Calculated properties

Crystal	Space group	Case	expt.	Method	Remark	Result
Ga4B3Sb7	R3	-	-	MACE-MPA-0 (machine-learned potential)	-	formation energy 0.16 eV/atom
CdHfF6	Fm-3m	-	-	HSE	-	computed smallest direct gap 8.438 eV
C10H3Cl6NO	#4	-	-	HSE	-	computed band gap 3.94 eV
La3Ni gate electrode on HfO2	-	-	-	r²SCAN	a learned potential made the glass	work function of the parted electrode 2.67 eV
TiZr3Ba4O12	#107	-	-	r²SCAN	-	electrons per atom (filled shells, O 2p) 5.1; band centre from the valence band top (filled shells, O 2p) -1.80 eV
ScVO8Se2	#14	H interstitial defect, in the growth that favours it most	-	r²SCAN with HSE06 band edges	-	formation energy with Fermi level at valence band top (charge +1) -1.52 eV; formation energy with Fermi level at valence band top (charge 0) 0.52 eV; formation energy with Fermi level at valence band top (charge -1) 5.14 eV
Ir (111)/monolayer HfS2 junction	-	-	-	r²SCAN+rVV10	-	unrelaxed work of separation 1.25 J/m²; spacing 2.21 Å; work function of the contact 5.60 eV; change of vacuum level on adding the sheet -0.358 eV
YCe2Cs3S6	#12	-	-	r²SCAN+rVV10	-	energy above hull 6 meV/atom; cohesive energy 4.96 eV/atom; density 4.35 g/cm³
In2H2SeS	#1	1 + 1 superlattice	-	HSE06+D3	-	computed band gap 2.31 eV
OsFeCa2O6	#14	-	-	r²SCAN+U	-	formation energy -2.29 eV/atom
Ge (001)–TiAl2 interface	-	-	-	r²SCAN	-	interface energy 0.93 J/m²
PbFCl-type NdSF	-	Mg-for-Nd substitution	-	r²SCAN with HSE06 band edges	further charges may be stable; 4f levels left out	transition level above valence band (0/-1) 0.42 eV; transition level below conduction band (0/-1) 1.74 eV
IrNiGe	#62	-	-	r²SCAN	-	net magnetic moment 0.12 μB/atom
K2Zr(BO3)2	R-3m	Si on B's site	-	r²SCAN with HSE06 band edges	further charges may be stable	emission width at 300 K (hole capture at charge -1) 0.95 eV
BaIn2Ga4	Immm	-	-	r²SCAN	-	electrons per atom (filled shells, Ga 4s) 1.1; band centre from the Fermi level (filled shells, Ga 4s) -6.53 eV; electrons per atom (filled shells, Ga 4p) 2.3; band centre from the Fermi level (filled shells, Ga 4p) -3.11 eV
GaZn3Cu2	#164	-	-	r²SCAN	-	net magnetic moment 0.00 μB/atom
wurtzite AlN	-	-	thermal conductivity = 2.85 W/(cm K) (wurtzite, 300 K, highest measured value)	Boltzmann equation in r²SCAN	-	share of the lattice thermal conductivity that is tunnelling between modes at 300 K by the Boltzmann equation in r2SCAN 0.03 %; ratio of the best direction's lattice thermal conductivity to the worst's at 300 K by the Boltzmann equation in r2SCAN 1.11; lattice thermal conductivity in its worst direction at 300 K by the Boltzmann equation in r2SCAN 308.54 W/(m K); mean width of the phonons, as a share of their frequency, at 300 K by the Boltzmann equation in r2SCAN 0.19 %; mean lattice thermal conductivity in r2SCAN at 300 K 330.6 W/(m K)
orthorhombic BeSiN2	-	-	-	LDA	-	formation energy -1.55 eV/atom
Ti3N2	#12	-	-	r²SCAN	-	density 5.06 g/cm³; cohesive energy 6.39 eV/atom; states at Fermi level 0.396 per eV per atom
Li2TlSb	Fm-3m	-	-	r²SCAN	-	electrons per atom (filled shells, Tl 6s) 1.8; band centre from the valence band top (filled shells, Tl 6s) -5.91 eV; electrons per atom (filled shells, Tl 6p) 1.8; electrons per atom (filled shells, Sb 5s) 1.7; band centre from the valence band top (filled shells, Sb 5s) -8.81 eV; electrons per atom (filled shells, Sb 5p) 4.0
ZrGe2	#63	at 300 K	-	r²SCAN	-	cubic forces at classical thermal displacements percent of harmonic 15; four phonon percent of heat carrying phonons scattering 9; tunnelling percent of conductivity 1
Mg4Co2Fe	#139	-	-	PBEsol+DMFT	-	largest lasting moment of a d shell in the paramagnet 1.971 μB; largest instantaneous moment of a d shell 2.217 μB
GaAg2KF6	#14	-	-	r²SCAN	-	field gradient Vzz (K) -2.56 ×10²¹ V/m²; field gradient's asymmetry (K) 0.48; quadrupole coupling size (K) 3.73 MHz; highest NQR line (K) 1.94 MHz; field gradient Vzz (Ag) -4.64 ×10²¹ V/m²; field gradient's asymmetry (Ag) 0.79
CsRuIr3As4	Pma2	(100) surface, slab: large	-	BEEF-vdW, on RPBE's structures	relaxed again to a volume 9% larger than its try's	adsorption energy of CO by BEEF-vdW -0.22 eV
Cu3MgLa2	#164	-	-	r²SCAN	-	resistivity times mean free path along worst axis 23.1 ×10⁻¹⁶ Ω m²
LBO (LiB3O5)	Pna21	-	-	r²SCAN	-	distance to the next valence band 0.00 eV
Ca9Ge3N2 (10-11) surface	#164	terminated by Ca3Ge3 over Ca6N2	-	r²SCAN	-	work function 2.96 eV
CaSrGe2N4	#82	-	-	r²SCAN	-	shear modulus 61.7 GPa; Young's modulus 159 GPa; Poisson ratio 0.29; density 4.97 g/cm³; hydrostatic bulk modulus 112 GPa; universal anisotropy index 1.6
AgPt9Nb2	#123	-	-	r²SCAN	metallic, and in good metals electrons carry most of the heat	bulk over shear modulus 2.69; longitudinal sound speed 4.50 km/s; transverse sound speed 2.24 km/s; mean sound speed 2.52 km/s; Debye temperature 300 K; minimum lattice thermal conductivity 0.80 W/(m K)
B11 AgZr	-	-	-	r²SCANh	-	formation energy -0.12 eV/atom
HfB2 (0001)/SrP (10-10) interface	-	-	-	r²SCAN+rVV10	this method failed a lab check: work of separation	work of separation 2.66 J/m²
amorphous ZrO2	-	N on O's site, mean over sites	-	HSE	this method failed its lab check; a learned potential made the glass	effective correlation energy U (charge 0) -0.70 eV